Simulation summary

Co2CdGe2 (P-3m1) | DFT-PBEsol | cell volume per atom: 15 Å³/atom
Cd6S2Se3Te (Cm), -0.8% biaxial strain in the (001) plane | MACE-MPA-0 (machine-learned potential) | cell volume per atom: 30 Å³/atom
Ti$_6$C$_5$N (C2/m) | DFT (r2SCAN) | cell volume per atom: 10 Å³/atom
LiAcPt$_2$In (I-4m2) | DFT (r2SCAN) | cell volume per atom: 22 Å³/atom
SrLaMgTaO$_6$ (F-43m) | DFT (r2SCAN) | cell volume per atom: 13 Å³/atom
Co$_6$B (Pmmn) | DFT (r2SCAN) | cell volume per atom: 10 Å³/atom
LiCa$_2$NS (P4/mmm) | PET-OMat-S (machine-learned potential) | cell volume per atom: 18 Å³/atom
Cu2HgZrS2Te2 (C2), -2.25% uniaxial strain along [001] | PET-OMat-S (machine-learned potential) | cell volume per atom: 26 Å³/atom
MgZrCo$_4$ (F-43m) | rVV10 | cell volume per atom: 14 Å³/atom
Re$_3$Fe$_2$ (P4$_1$32) | DFT (r2SCAN) | cell volume per atom: 13 Å³/atom
Tl$_2$Al$_2$O(PO$_4$)$_2$ (P-1) | DFT (r2SCAN) | cell volume per atom: 15 Å³/atom
hafnium(IV) sulfide (R-3m) | rev-vdW-DF2 | cell volume per atom: 22 Å³/atom